LaSn intermetallic (space group #11) by DFT-PBEsol → unit cell volume (4 atoms) 123.8 Å³
hafnium oxide (space group #154) by DFT-PBEsol → unit cell volume 218.4 Å³, number of atoms in the cell 9, volume per atom 24.26 Å³
Pt2Al3O6H (space group #164) by r2SCAN+D4 → unit cell volume (12 atoms) 112.6 Å³, volume per atom 9.380 Å³
beryllium yttrium arsenide (Be3Y2As4) (space group #187) by rSCAN → unit cell volume 196.1 Å³, number of atoms in the cell 9, volume per atom 21.79 Å³
PbSiGe2 (space group #156) by SevenNet-l3i5 (machine-learned potential) → unit cell volume 111.4 Å³, number of formula units Z 1, volume per atom 27.86 Å³
Ga2NP (space group P3m1) by DFT-PBE → unit cell volume 193.3 Å³, number of formula units Z 3
zirconium molybdenum nitride (ZrMo3N4) (space group #10) by PET-MAD-S 1.6 (machine-learned potential) → unit cell volume 84.50 Å³, number of formula units Z 1
V3Rh intermetallic (space group #223) by DFT-PBEsol → unit cell volume (Z = 2) 105.0 Å³, volume per atom 13.12 Å³
MgZn12Ga6 intermetallic (space group #148) by DFT-r2SCAN → unit cell volume (hexagonal axes) 889.8 Å³, number of formula units Z 3
VFeAl12 intermetallic (space group #38) by DFT-r2SCAN → unit cell volume 432.0 Å³, number of formula units Z 2
lanthanum nickel oxide (LaNiO3) (space group #148) by DFT-r2SCAN → unit cell volume (hexagonal axes, Z = 12) 690.0 Å³
lutetium iron silicide (LuFe2Si2) (space group #139) by DFT-PBE → unit cell volume 144.9 Å³, number of atoms in the cell 10
Ag2Cr2TiS6 (space group P-31m) by DFT-r2SCAN → unit cell volume 202.7 Å³, number of atoms in the cell 11
CsCoFeO4 (space group P63) by r2SCAN+U → unit cell volume 255.6 Å³, number of atoms in the cell 14
rock-salt magnesium telluride by DFT-PBE → unit cell volume 213.0 Å³, number of formula units Z 4, volume per atom 26.63 Å³
Li7CaCu intermetallic (space group #99) by DFT-r2SCAN → unit cell volume (9 atoms) 192.1 Å³, volume per atom 21.34 Å³
SnGeS2 (space group #123) by DFT-PBE → unit cell volume 90.66 Å³, number of formula units Z 1, volume per atom 22.67 Å³
Ta2TiWN2 (space group P21/m) by DFT-PBEsol → unit cell volume (Z = 2) 147.1 Å³
HfNiGe2Si2 (space group #22) by PET-OMat-S (machine-learned potential) → unit cell volume (24 atoms) 374.3 Å³
Zr2S (space group P63/mmc) by r2SCAN-L → unit cell volume 122.5 Å³, number of atoms in the cell 6, volume per atom 20.42 Å³
MgHg2BeTe4 (space group P-4m2) by DFT-HSE06 → unit cell volume 250.6 Å³, number of atoms in the cell 8, volume per atom 31.32 Å³
iron telluride (FeTe3) (space group #11) by rev-vdW-DF2 → unit cell volume 197.8 Å³, number of formula units Z 2, volume per atom 24.73 Å³
yttrium orthoaluminate (space group #167) by DFT-PBE → unit cell volume (hexagonal axes) 312.8 Å³, number of atoms in the cell 30
2H-aluminum phosphide by DFT (LDA) → unit cell volume 80.36 Å³, number of atoms in the cell 4
strontium silver antimonide (SrAg4Sb2) (space group #166) by DFT-PBEsol → unit cell volume (hexagonal axes, Z = 3) 471.7 Å³
strontium manganese tungsten oxide (Sr2MnWO6) (space group #225) by DFT-PBEsol → unit cell volume 485.5 Å³, number of atoms in the cell 40
breyite (calcium metasilicate) by DFT-r2SCAN → unit cell volume (Z = 6) 375.3 Å³
CuHg2BS4 (space group #82) by DFT-r2SCAN → unit cell volume (16 atoms) 307.5 Å³
ordered Hg0.5Zn0.5S (space group #156) by DFT-PBE → unit cell volume (12 atoms) 281.5 Å³
B2 ErAu by DFT-r2SCAN → unit cell volume 44.20 Å³, number of atoms in the cell 2
LaIrRh intermetallic (space group #74) by PET-OMat-S (machine-learned potential) → unit cell volume 230.0 Å³, number of formula units Z 4
Y2ScAlO6 (space group P-6m2) by PET-OMAD-S (machine-learned potential) → unit cell volume 124.9 Å³, number of formula units Z 1